DFT results

Crystal  Method  Remark  Cahill-Pohl minimum thermal conductivity at 300 K [W/(m K)]  Cahill-Pohl minimum thermal conductivity at high temperature [W/(m K)]  Longitudinal speed of sound [km/s]  Transverse speed of sound [km/s]
amorphous Hf53Ti47 oxide  r2SCAN+rVV10  a learned potential made the glass  1.0  1.2  5.31  2.77